{"compound": "MgZrCo", "space_group": "#63", "method": "DFT-r2SCAN", "cell volume per atom [Å³/atom]": 18.6}
{"compound": "Y6SbAs2Se3", "space_group": "C2/m", "method": "r²SCAN+rVV10", "ρλ figure of merit along the worst transport axis [×10⁻¹⁶ Ω m²]": 27.0}
{"compound": "Pd3Bi2As2", "space_group": "P21/c", "method": "DFT-r2SCAN", "As quadrupolar coupling constant CQ (absolute value) [MHz]": 90.6, "highest As NQR frequency [MHz]": 46.6}
{"compound": "Ba7Fe(BO3)6", "space_group": "#148", "method": "r²SCAN+U", "E_form [eV/atom]": -2.92}
{"compound": "BaTe2", "space_group": "#62", "method": "r²SCAN+SOC", "remark": "The undoped crystal's own electrons and holes change the coefficient by 10 μV/K or more up to 10¹⁸ per cm³ at 600 K and up to 10¹⁹ at 900 K, and the second set's often at heavier doping and lower temperature too. Those values, of which some even have their sign reversed, hang on the gap, and on giving electrons and holes the same relaxation time. r2SCAN usually makes a gap too narrow. HSE06 gives these bands a gap of 0.76 eV", "Seebeck coefficient α at 300 K without doping [μV K⁻¹]": -226, "Seebeck coefficient α at 600 K without doping [μV K⁻¹]": -146, "Seebeck coefficient α at 900 K without doping [μV K⁻¹]": -122}
{"compound": "a-La2O3", "system": "Cr_La center, mean value for the sites sampled", "method": "DFT-HSE06", "remark": "this method failed its lab check; a learned potential made the glass", "(0/−1) charge transition level above the VBM [eV]": 3.16, "(0/−1) charge transition level below the CBM [eV]": 1.60}
{"compound": "Mg2TiGa", "space_group": "#123", "system": "Ta_Ti center, substitution level 1/8", "method": "DFT-PBEsol", "DOS near EF (about ±0.4 eV) [states/eV per atom]": 0.536}
{"compound": "AcAg2BS4", "space_group": "#23", "system": "-3.6% [100] uniaxial strain", "method": "DFT-r2SCAN", "lattice constant a [Å]": 6.347, "unit-cell parameter b [Å]": 6.659, "lattice parameter c [Å]": 7.562, "D_calc [g/cm³]": 6.046, "average nearest-neighbour interatomic distance [Å]": 2.234, "shortest Ag–X distance (X in the first shell) [Å]": 2.535}
{"compound": "BeO", "space_group": "Fm-3m", "system": "(331) surface", "method": "DFT-r2SCAN", "remark": "may be polar", "surface energy σ [J/m^2]": 2.06}
{"compound": "MgIn2Se4", "space_group": "#166", "system": "holes", "method": "r²SCAN+SOC", "remark": "The undoped crystal's own electrons and holes change the coefficient by 10 μV/K or more up to 10¹⁹ per cm³ at 900 K, and the second set's often at heavier doping and lower temperature too. Those values, of which some even have their sign reversed, hang on the gap, and on giving electrons and holes the same relaxation time. r2SCAN usually makes a gap too narrow. HSE06 gives these bands a gap of 1.17 eV", "Seebeck coefficient at 600 K and a carrier concentration of 1e+18 cm⁻³ [μV K⁻¹]": 661, "Seebeck coefficient at 600 K and a carrier concentration of 1e+19 cm⁻³ [μV K⁻¹]": 472, "Seebeck coefficient at 600 K and a carrier concentration of 1e+20 cm⁻³ [μV K⁻¹]": 285, "Seebeck coefficient at 600 K and a carrier concentration of 1e+21 cm⁻³ [μV K⁻¹]": 142}
{"compound": "Cs5CuO2Te", "space_group": "#123", "system": "pressure: 1.5 GPa", "method": "DFT-r2SCAN", "remark": "doubtful", "static dielectric constant κ": 9.2}
{"compound": "CuGaI2Br2", "space_group": "C2", "method": "r²SCAN+rVV10", "energy above the hull (EAH) [meV atom⁻¹]": 4, "cohesive energy of the solid [eV/atom]": 2.77, "D_calc [g/cm³]": 4.72, "spin-orbit-corrected formation energy per atom [eV/atom]": -0.589}